* AlAs₀.₈₇₅P₀.₁₂₅/AlAs₀.₈₇₅Sb₀.₁₂₅ interface, strained to GaAs (001): HSE06 + SOC conduction-band edge of the second layer above that of the first layer 0.001 eV, valence-band edge of the first layer above that of the second layer -0.351 eV, calculated energy gap of the first layer 1.974 eV, calculated energy gap of the second layer 1.624 eV
* CoPd₅As (cobalt palladium arsenide) (space group P4/mmm, No. 123): r2SCAN ωp 4.66 eV, Fermi velocity vF (rms) 6.57 ×10⁵ m/s, ρ0 × λ 16.3 ×10⁻¹⁶ Ω m², minimum plasma energy ħω_p 4.62 eV, ωp,max 4.74 eV, resistivity scaling figure of merit ρλ for the best axis 16.1 ×10⁻¹⁶ Ω m²
* SrPu2S4 (space group Cmcm): r2SCAN+rVV10 average volume per atom 25.7 Å3/atom
* ZnC₆H₂O₄N₂·2H₂O (space group P-1, No. 2), nitrogen vacancy defect (VN), in equilibrium with the competing phases the host would decompose into: r2SCAN+rVV10 with HSE06 band edges (remark: further charges may be stable) E_f(q = 0, EF = E_VBM) 2.02 eV, E_f(q = -1, EF = E_VBM) 4.35 eV
* La-Pd-Sn compound La₄Pd₃Sn (space group Pmm2, No. 25): r2SCAN interband ε2 at 3 eV 11, interband ε2 at 5 eV 7.4
* Ba-Au compound Ba₂Au (space group I4/mcm, No. 140): HISS electronic density of states near the Fermi level (within about 0.4 eV) 0.814 states/eV per atom
* MgBa₂PoO₆ (space group Fm-3m, No. 225): r2SCAN + SOC valence-band spin splitting 0.00 meV, linear spin-splitting coefficient for holes 0.00 eV Å, spin splitting ΔCB 0.00 meV, spin-splitting coefficient α for conduction electrons 0.00 eV Å
* VZr₃CN (space group Imm2, No. 44): MACE-MPA-0 (machine-learned potential) Hill-averaged shear modulus GH 65.16 GPa, modulus of elasticity (Hill average) 170.6 GPa, Poisson's ratio (Hill) 0.309, polycrystalline longitudinal sound velocity 6.121 km/s, polycrystalline shear wave velocity 3.217 km/s, Debye characteristic temperature from elastic data 430.4 K
* Ti4C5 (space group I4/m), on the lattice of Ti4O5: PBEsol minimum optical phonon frequency ω_min at the Γ point (imaginary modes negative) 182.1 1/cm
* Ag₂SrSiS₃Se (space group P1, No. 1): PBEsol conduction-band effective mass 0.24 m0
* ScMgB₄ (scandium magnesium boride) (space group P6/mmm, No. 191): r2SCAN σ_abs/V for a small spherical nanoparticle in water at λ = 400–700 nm 17 μm²/μm³, σ_abs/V for a small spherical nanoparticle in water at λ = 700–1350 nm 13 μm²/μm³
* C8H6Br2CdN4 (space group Cmcm): r2SCAN+rVV10 avg. Bader charge (Cd) 1.16 e, avg. Bader charge (C) 0.27 e, avg. Bader charge (N) -0.71 e, avg. Bader charge (H) 0.12 e, avg. Bader charge (Br) -0.62 e
* Al4CON2 (space group I-42m), at 300 K: r2SCAN κ_lat (a axis) 89 W/mK, b-direction phonon thermal conductivity kph 89 W/mK, c-axis phonon thermal conductivity kph 89 W/mK
* V-Pd-Pt compound VPdPt (space group Cmcm, No. 63): r2SCAN stiffness coefficient c44 93.1 GPa, stiffness coefficient c55 75.7 GPa, stiffness coefficient c66 62.1 GPa
* K2CdPo2 (space group Ibam): r2SCAN+rVV10 convex hull distance ΔE_hull 0.0 meV/atom, cohesive energy (E_coh) 2.47 eV atom⁻¹, crystallographic density Dx 5.08 g/cm³, heat of formation with spin-orbit effects included -0.791 eV atom⁻¹
* KSrI₃ (potassium strontium iodide) (space group Cmcm, No. 63): PBEsol minimum optical phonon frequency ω_min at the Γ point (imaginary modes negative) 20.34 1/cm, mean high-frequency relative permittivity 3.515, long-wavelength refractive index n∞ averaged over polarisation directions 1.875
* FeCuCa₂O₃S (space group P4/nmm, No. 129), (0 0 1)-oriented surface, half a layer of Cu termination above S: r2SCAN surface energy σ 0.93 J/m^2
* In₂GeSe₄ (space group C2/m, No. 12): HSE06 + SOC S_undoped(300 K) with DOS scattering -503 μV K⁻¹, S_undoped(600 K) with DOS scattering -197 μV K⁻¹, S_undoped(900 K) with DOS scattering -137 μV K⁻¹
* Ru-Au-Al compound RuAuAl₂ (space group P4/mmm, No. 123): r2SCAN E_f -0.61 eV atom⁻¹
* MgPb6S7 (space group C2/m), (100) surface, 12.9 Å film: LAK surface electron affinity (EA) 2.87 eV
* Rb₂CoSe₂ (rubidium cobalt selenide) (space group Ibam, No. 72): r2SCAN+rVV10 (remark: without LO-TO splitting) highest-frequency Γ mode without LO–TO splitting 235 1/cm
* Pd-Au-Bi compound Pd₁₄AuBi (space group P4/mmm, No. 123), neutral palladium vacancy defect (VPd) (site 2 of 5), 32-atom supercell: r2SCAN electronic density of states near the Fermi level (within about 0.4 eV) 1.239 states/eV per atom
* Nb₃Sb on AlGaSb₂(110): r2SCAN with HSE06 band edges (remark: this method failed its lab check) n-type Schottky barrier height 0.63 eV, p-type Schottky barrier height 0.22 eV
* Fe₂SiS₄ (space group Pnma, No. 62): r2SCAN calculated minimum direct energy gap 0.53 eV; vs expt.: band gap = 1.54 eV (direct)
* Na2SiO3 (space group Cmc21), electrons: HSE06 + SOC maximum PF/τ at 300 K 2.9 ×10¹⁰ W/(m K² s), maximum PF/τ at 600 K 8.1 ×10¹⁰ W/(m K² s), maximum PF/τ at 900 K 15 ×10¹⁰ W/(m K² s)
* Ga₂Al₂N₂PAs (space group Fmm2, No. 42): PBEsol average volume per atom 15.5 Å3/atom
* PdPt₂LaCa₂Ge₃ (space group Amm2, No. 38): PET-OMat-S (machine-learned potential) (remark: without LO-TO splitting) highest-frequency Γ mode without LO–TO splitting 231 1/cm
* InGaZnO4 (space group P2/m), N on O's site next to interstitial H, an ordered alloy: HSE06 (remark: N_O–H_i(+5) may not be converged) metastable (+5/+4) defect level above the top of the valence band 0.89 eV, metastable (+5/+4) defect level below the bottom of the conduction band 2.10 eV
* C₁₀H₇F₃O₃ (space group P-1, No. 2): HSE06 calculated energy gap 3.77 eV
* MgTi2O4 (space group R3m), N substituting for O (site 4 of 4), 1 in 16: HSEsol electronic density of states near the Fermi level (within about 0.4 eV) 0.269 states/eV per atom
* MnNb4S8 (space group P63/mmc): r2SCAN reflectance (λ = 450 nm) 37 %, reflectance (λ = 550 nm) 35 %, reflectance (λ = 633 nm) 32 %, reflectance (λ = 650 nm) 32 %
* YCoGe₂ (yttrium cobalt germanide) (space group Immm, No. 71): r2SCAN avg. Im ε_inter for λ from 800 to 2500 nm 28